First-principles data

SevenNet-0 (machine-learned potential) run on CuIr (I4₁/amd, No. 141) finished: cell volume (Z = 4) = 106.2 Å³
DFT (r2SCAN) run on Co₂HfSb₂Zr (P4̄m2, No. 115) finished: unit cell volume = 110.6 Å³, number of formula units Z = 1
r²SCAN+rVV10 run on Cl₈In₂Mg₃ (C2/m, No. 12) finished: conventional cell volume (26 atoms) = 698.1 Å³
DFT (r2SCAN) run on FeAs2 (Pnnm) finished: cell volume (Z = 2) = 89.92 Å³
DFT (PBEsol) run on AgCu₅Ni₂ (Pmm2, No. 25) finished: unit-cell volume (Z = 1) = 93.85 Å³
DFT (PBE) run on Hg₃Te₄Tl₂ (C2/c, No. 15) finished: volume of the conventional unit cell = 1278 Å³, number of atoms in the cell = 36
DFT (r2SCAN) run on LaB6 (Pm-3m) finished: unit cell volume = 71.61 Å³, number of atoms in the cell = 7, volume per atom = 10.23 Å³
hybrid DFT (HSE06) run on F₂InO₄VZn (Pna2₁, No. 33) finished: conventional cell volume (36 atoms) = 459.0 Å³, volume per atom = 12.75 Å³